Computed values

[r2SCAN with HSE06 band edges] Al₄TiO₈ in C2/m, point defect Alᵢ (remark: further charges may be stable): zero-phonon line energy E_ZPL for capture of a hole by the defect with charge +2 = 2.62 eV, lattice relaxation energy for hole capture by the +2 charge state = 0.83 eV, mean phonon energy Eph for capture of a hole by the +2 charge state = 90 meV, lower bound on the Huang–Rhys factor S for hole capture in charge state +2 = 9.3, crossing-point barrier for nonradiative multiphonon hole capture by the center in charge state +2 = 0.96 eV, luminescence peak if a centre of charge +2 captures a hole radiatively = 1.79 eV
[DFT-r2SCAN] TaCo₂Ni in R3̄m: volume scaling exponent of the magnetic moment = 2.74, B = 246 GPa
[DFT-r2SCAN] Al₇TiW₁₂O₄₈ in P1 (remark: the magnetic order is undecided): site magnetic moment (max.) = 0.61 μ_B, μ0M = 0.01 T, energy by which FM order is favored over the best competing order = 0.0 meV per magnetic atom
[r2SCAN+rVV10] C₁₂H₂₆N₆O₈ in P1̄: shear modulus = 10.5 GPa, Young's modulus of elasticity = 27.6 GPa, Poisson ratio = 0.32, volumetric mass density = 1.56 g/cm^3, B = 17.9 GPa, elastic anisotropy (universal index) = 13